Calculations on Sm on Cd's site in CdAl4As4Se [R3m] with HSE06 (remark: further charges may be stable; 4f levels left out) yield a (1-/1+) transition level above the valence band of 2.11 eV and a (1-/1+) transition level below the conduction band of 0.13 eV.
With HSE06+SOC, we obtain for TiS2 [P63mc] a Seebeck coefficient α at 600 K without doping of 204 μV/K and a Seebeck coefficient α at 900 K without doping of 127 μV/K.
With r2SCAN+rVV10, we obtain for the (100) surface of monoclinic SrLaO [C2/m] (top layer Sr, then Sr and 2 La) a vertical relaxation of surface strontium (negative towards the centre of the slab) of -0.03 Å.
With r2SCAN, we obtain for hexagonal Ca₂MgIr₃ [P6₃/mmc] a reflectivity at 450 nm of 56 %, a reflectivity at 550 nm of 58 %, a reflectivity at 633 nm of 62 % and a reflectivity at 650 nm of 62 %.
With r2SCAN, we obtain for tetragonal GdHoCu₂O₂Se₂ [P4mm] a distance between the nearest holmium and oxygen atoms of 2.22 Å, a distance between the nearest gadolinium and oxygen atoms of 2.27 Å and a distance between the nearest copper and selenium atoms of 2.50 Å.
Calculations on cubic La₄Pd₁₂Ag [Im3̄m] with r2SCAN yield a lanthanum 5d density of states at the Fermi energy per eV per lanthanum atom of 0.27, a lanthanum 4f density of states at the Fermi energy per eV per lanthanum atom of 0.026, a palladium 4d density of states at the Fermi energy per eV per palladium atom of 0.072 and a silver 4d density of states at the Fermi energy per eV per silver atom of 0.088.
With PBEsol, we obtain for the (100) surface of tetragonal ZrTi₃N₄ [I4/mmm] (slab thickness = 4.3 Å) a surface energy per unit area of 1.51 J/m².
With r2SCAN, we obtain for tetragonal BaAu₂O₄ [I4₁/a] (absolute temperature 600 K) a κL along a of 5.1 W/m-K, a κL along b of 5.1 W/m-K and a phonon thermal conductivity parallel to c of 6.3 W/m-K.
With r2SCAN, we obtain for monoclinic Lu₂GeO₅ [P2₁/c] an elastic stiffness C44 of 73.9 GPa, an elastic stiffness C55 of 28.7 GPa, an elastic stiffness C66 of 78.8 GPa, an elastic stiffness C15 of 19.1 GPa, an elastic stiffness C25 of 1.4 GPa and an elastic stiffness C35 of -7.4 GPa.
With r2SCAN+rVV10, we obtain for monoclinic InSb₃Se₆ [P2₁/m] a mass density of 5.67 g cm⁻³, an energy relative to the most stable decomposition products of 32 meV per atom and a cohesive energy Ec of 3.08 eV per atom.
Calculations on orthorhombic Rb₂MnCrS₄ [Fddd] with r2SCAN+rVV10 yield a one-dimensional r.m.s. amplitude of vibration of rubidium atoms at 298 K of 0.165 Å, a one-dimensional r.m.s. amplitude of vibration of manganese atoms at 298 K of 0.137 Å, a one-dimensional r.m.s. amplitude of vibration of chromium atoms at 298 K of 0.119 Å and a one-dimensional r.m.s. amplitude of vibration of sulfur atoms at 298 K of 0.143 Å.
Calculations on monoclinic Cr₂Ni₃Rh₄ [C2/m] with r2SCAN yield a Bader partial charge averaged over Cr sites of 0.96 e, a Bader partial charge averaged over Ni sites of -0.01 e and a Bader partial charge averaged over Rh sites of -0.47 e.
With PBEsol, we obtain for cubic BaPbUCoO₆ [F4̄3m] (remark: doubtful) a DOS within ~0.4 eV of EF of 0.568 states/eV per atom and a spin polarization near the Fermi level of -50.96 %.
Calculations on TlAgSnBr6 [P-31c] with r2SCAN+rVV10 yield a cell volume per atom of 33.3 Å³ per atom.
With r2SCAN+rVV10, we obtain for C12H10Cl2N2S2 [P21/c] a valence-band separation Ev1 − Ev2 of 0.00 eV.
Calculations on trigonal MgIn₄S₇ [P3̄m1] with r2SCAN+rVV10 yield an elastic stiffness C11 of 98.2 GPa, an elastic stiffness C12 of 71.8 GPa, an elastic stiffness C13 of 17.2 GPa, an elastic stiffness C33 of 42.3 GPa, an elastic stiffness C44 of 9.8 GPa and an elastic stiffness C14 of -10.3 GPa.
Calculations on orthorhombic Cs₂TeS [Pnma] with r2SCAN+rVV10 yield a distance between the nearest tellurium and sulfur atoms of 2.52 Å and a distance between the nearest cesium and sulfur atoms of 3.44 Å.
With r2SCAN+U, we obtain for rhombohedral CaMn(BO₃)₂ [R3̄] (absolute temperature 300 K) a frequency at 50% cumulative lattice thermal conductivity of 99 cm^-1 and a frequency at 90% cumulative lattice thermal conductivity of 241 cm^-1.
Calculations on trigonal Ga₃B₃As₄Sb₂ [P3m1] with r2SCAN yield a formation energy per atom of 0.08 eV per atom.
With r2SCAN+rVV10, we obtain for orthorhombic CsScThSe₅ [Cmcm] a modulus of the scandium nuclear quadrupole coupling e²Qq/h of 7.84 MHz, a highest pure quadrupole resonance frequency of scandium of 1.55 MHz, an electric field gradient Vzz at Th of -17.6 ×10²¹ V/m², a Th quadrupolar asymmetry parameter ηQ of 0.19, a modulus of the thorium nuclear quadrupole coupling e²Qq/h of 1321 MHz and a highest pure quadrupole resonance frequency of thorium of 393 MHz.
With SevenNet-0 (machine-learned potential), we obtain for Mo4Ir2PtAg [Pmm2] (+1.5% biaxial strain in the (001) plane) a cell volume per atom of 15.7 Å³ per atom.
With r2SCAN+U and HSE06, we obtain for monoclinic CuFeAlO₄ [P2₁] a maximum longitudinal piezoelectric stress coefficient of 0.08 C/m2, a largest longitudinal piezoelectric modulus d of 0.5 pC/N, a max. shear d coefficient of 1.7 pC/N, an abs(dh) of 0.2 pC/N, a longitudinal piezoelectric g constant maximised over direction of 5.3 mV m/N and a maximum thickness-mode electromechanical coupling coefficient k_t² of 0.0 %.
With r2SCAN, we obtain for LaPO4 [P21/c] an energy above the convex hull of 0.0 meV per atom, a cohesive energy Ec of 6.41 eV per atom and a mass density of 5.03 g cm⁻³. As measured, LaPO4 (P21/c) has a density of 5.08 g/cm³ (monazite, calculated from cell).
Calculations on triclinic NaPr(SeO₄)₂ [P1̄] with r2SCAN yield an electric field gradient Vzz at Na of 0.95 ×10²¹ V/m², a Na quadrupolar asymmetry parameter ηQ of 0.27, a modulus of the sodium nuclear quadrupole coupling e²Qq/h of 2.40 MHz and a highest pure quadrupole resonance frequency of sodium of 1.22 MHz.